DFT results

1. NdAgPb (P6$_{3}$mc, no. 186), electron carriers: r2SCAN with spin–orbit coupling (remark: The undoped crystal's own electrons and holes change the coefficient by 10 μV/K or more up to 10²¹ per cm³ at 300 K, up to 10²¹ at 600 K and up to 10²¹ at 900 K, and the second set's often at heavier doping and lower temperature too. Those values hang on the overlap, and on giving electrons and holes the same relaxation time. r2SCAN can close a real gap. In the DFT code and without spin-orbit coupling, HSE06 gives these bands no gap) Seebeck coefficient S at T = 600 K and doping concentration 1e+18 cm⁻³ -31 μV K⁻¹, Seebeck coefficient S at T = 600 K and doping concentration 1e+19 cm⁻³ -32 μV K⁻¹, Seebeck coefficient S at T = 600 K and doping concentration 1e+20 cm⁻³ -35 μV K⁻¹, Seebeck coefficient S at T = 600 K and doping concentration 1e+21 cm⁻³ -43 μV K⁻¹
2. monoclinic NaSbS$_{2}$, free holes: HSE06 with spin–orbit coupling Seebeck coefficient S at T = 600 K and doping concentration 1e+18 cm⁻³ 480 μV K⁻¹, Seebeck coefficient S at T = 600 K and doping concentration 1e+19 cm⁻³ 285 μV K⁻¹, Seebeck coefficient S at T = 600 K and doping concentration 1e+20 cm⁻³ 120 μV K⁻¹, Seebeck coefficient S at T = 600 K and doping concentration 1e+21 cm⁻³ 57 μV K⁻¹
3. Hg$_{2}$As$_{3}$Br (C2/c, no. 15), free holes: r2SCAN with spin–orbit coupling (remark: The undoped crystal's own electrons and holes change the coefficient by 10 μV/K or more up to 10¹⁸ per cm³ at 900 K, and the second set's often at heavier doping and lower temperature too. Those values hang on the gap, and on giving electrons and holes the same relaxation time. r2SCAN usually makes a gap too narrow. HSE06 gives these bands a gap of 1.45 eV) Seebeck coefficient S at T = 600 K and doping concentration 1e+18 cm⁻³ 667 μV K⁻¹, Seebeck coefficient S at T = 600 K and doping concentration 1e+19 cm⁻³ 469 μV K⁻¹, Seebeck coefficient S at T = 600 K and doping concentration 1e+20 cm⁻³ 280 μV K⁻¹, Seebeck coefficient S at T = 600 K and doping concentration 1e+21 cm⁻³ 127 μV K⁻¹
4. ordered Sr$_{0.5}$Ca$_{0.5}$S$_{3}$ (C2, no. 5), electron carriers: r2SCAN with spin–orbit coupling Seebeck coefficient S at T = 600 K and doping concentration 1e+18 cm⁻³ -654 μV K⁻¹, Seebeck coefficient S at T = 600 K and doping concentration 1e+19 cm⁻³ -457 μV K⁻¹, Seebeck coefficient S at T = 600 K and doping concentration 1e+20 cm⁻³ -273 μV K⁻¹, Seebeck coefficient S at T = 600 K and doping concentration 1e+21 cm⁻³ -130 μV K⁻¹